Simulation summary

Cmcm TaB(111) on P63/mmc Tb(10-10) by r²SCAN+rVV10 => work of interfacial separation 3.34 J m⁻², closest atomic contact across the interface 2.67 angstrom, contact potential difference V$_{CPD}$ 0.99 eV
OsSi(110)/ZnSe(110) junction by r²SCAN+rVV10 => work of interfacial separation 1.44 J m⁻², closest atomic contact across the interface 2.35 angstrom, dipole potential step across the interface 0.784 eV
RbGeI$_3$(110)/HgCdTe$_2$(100) [zincblende (110)] junction by r²SCAN+rVV10 => work of interfacial separation 0.312 J m⁻², closest atomic contact across the interface 2.71 angstrom, dipole potential step across the interface 0.495 eV
MoSi$_2$(001)/YOF(0001) junction by r²SCAN+rVV10 (remark: this method failed a lab check: work of separation) => work of interfacial separation 0.319 J m⁻²